{"compound": "rutile SnO2", "space_group": "P42/mnm", "method": "SevenNet-0 (machine-learned potential)", "cell volume V (Z = 2) [Å³]": 75.59}
{"compound": "monoclinic Pb2WO5", "space_group": "C2/m", "method": "r²SCAN+U", "cell volume V [Å³]": 564.8, "number of formula units Z": 4}
{"compound": "cubic Ba3ZnO4", "space_group": "I-43d", "method": "DFT (r2SCAN)", "cell volume V (Z = 16) [Å³]": 2536}
{"compound": "rhombohedral CdSn3S3Se", "space_group": "R3m", "method": "DFT (PBEsol)", "cell volume V (hexagonal axes) [Å³]": 561.2, "number of formula units Z": 3, "volume per atom [Å³]": 23.39}
{"compound": "orthorhombic Mg2Pt4B", "space_group": "Cmmm", "method": "DFT (PBEsol)", "cell volume V (Z = 2) [Å³]": 206.7}
{"compound": "hexagonal Ni2Mo3O8", "space_group": "P6_3mc", "method": "BLYP", "cell volume V (Z = 2) [Å³]": 298.0}
{"compound": "orthorhombic MgTiCu4", "space_group": "Cmmm", "method": "PET-OMAD-S (machine-learned potential)", "cell volume V [Å³]": 157.4, "number of atoms in the cell": 12}
{"compound": "rhombohedral Y3MoO6", "space_group": "R-3", "method": "r²SCAN+U", "cell volume V (hexagonal axes, Z = 6) [Å³]": 853.2}
{"compound": "tetragonal LaIr2Ga2", "space_group": "I4/mmm", "method": "DFT (PBEsol)", "cell volume V (10 atoms) [Å³]": 183.5, "volume per atom [Å³]": 18.35}
{"compound": "monoclinic TiSb2O5", "space_group": "C2/c", "method": "r²SCAN+rVV10", "cell volume V [Å³]": 453.8, "number of atoms in the cell": 32}
{"compound": "rhombohedral PbLa2SnO6", "space_group": "R3", "method": "MACE-MPA-0 (machine-learned potential)", "cell volume V (hexagonal axes, 30 atoms) [Å³]": 501.2}
{"compound": "orthorhombic Fr2CuAgS4", "space_group": "Amm2", "method": "DFT (r2SCAN)", "cell volume V [Å³]": 613.9, "number of atoms in the cell": 16, "volume per atom [Å³]": 38.37}